Simulation summary

Q: What does DFT-PBEsol give for rhombohedral LiSc$_{2}$TaO$_{6}$ (R3) ((0001)-plane biaxial strain: +1.5%)?
A: The E$_{strained}$ − E$_{unstrained}$ is 4.938 meV/atom and the mean biaxial stress (tension positive) is 4.554 GPa.

Task: estimate the DFT-r2SCAN result for orthorhombic Hf$_{2}$N$_{2}$S (Immm).
Answer: second-order elastic constant C$_{44}$ 27.5 GPa, second-order elastic constant C$_{55}$ 70.9 GPa and second-order elastic constant C$_{66}$ 130 GPa

Task: estimate the r2SCAN+rVV10 with HSE06 band edges result for O vacancy in C15H18N2O2S (P-1) (site 2i at 0.37 0.4 0.71).
Answer: trap level E$_{t}$ − E$_{v}$ (+/0) 0.34 eV and trap depth E$_{c}$ − E$_{t}$ (+/0) 3.60 eV

Q: What does DFT-HSE06 give for corundum-type Mg$_{4}$Nb$_{2}$O$_{9}$?
A: The calculated E$_{gap}$ is 5.27 eV.